Calculated properties

Q: What does PBE+D3 give for InSb₃Te₆ [Cm]?
A: The unit cell volume (Z = 2) is 651.4 Å³.

Q: What does LDA give for GaAl₃PSb₃ [R3m]?
A: The unit cell volume (hexagonal axes) is 627.9 Å³, the number of formula units Z is 3 and the volume per atom is 26.16 Å³.

Q: What does r2SCAN give for B1 VC?
A: The unit cell volume (Z = 4) is 71.39 Å³.

Task: estimate the PW91 result for fcc Pt.
Answer: unit cell volume 62.71 Å³, number of atoms in the cell 4 and volume per atom 15.68 Å³

Q: What does r2SCAN+U give for Na₂FeO₄ [Fd3̄m]?
A: The unit cell volume (Z = 8) is 685.4 Å³ and the volume per atom is 12.24 Å³.

Q: What does r2SCAN give for Ti₂AlB₆ [P6/mmm]?
A: The unit cell volume is 76.59 Å³ and the number of formula units Z is 1.

Q: What does r2SCAN give for SrRh3Pb2 [P6/mmm]?
A: The unit cell volume (6 atoms) is 129.2 Å³ and the volume per atom is 21.54 Å³.

Q: What does PBEsol give for LaPt₂SnP [P4/nmm]?
A: The unit cell volume is 199.5 Å³ and the number of atoms in the cell is 10.